We ran HSE06 with independent particles on Cs2F6KMo (Fm-3m) (wavelength: 165) and found that its optical absorption coefficient at 165 nm (HSE06 bands) is 2.10 per μm, its HSE06 high-frequency dielectric constant in the independent-particle approximation is 2.31 and its HSE06 Abbe number is 81.0.